DFT results

GGA-PBEsol gives rhombohedral AlZnSbS in R3m a unit cell volume (hexagonal axes) of 292.2 Å³ and a number of atoms in the cell of 12. r²SCAN gives HfMn3Li8 in P3m1 (remark: not the ground state) a unit cell volume of 203.0 Å³ and a number of atoms in the cell of 12. r²SCAN predicts that rhombohedral RbPt2S3 (rubidium platinum sulfide) in R-3m has a unit cell volume (hexagonal axes) of 880.6 Å³ and a number of atoms in the cell of 36. r²SCAN+rVV10 gives trigonal Co2RbGeO6 in P312 a unit cell volume (Z = 1) of 137.2 Å³.